* RbK3S2 in Pn-3m, no. 224: r2SCAN+rVV10 conventional cell volume 414.7 Å³, number of formula units Z 2